Simulation summary

compound & symmetry & method & volume of the conventional unit cell [Å³] & number of formula units Z \\
\hline
Nb2WMo & Cmm2 & optB88-vdW & 135.1 & 2 \\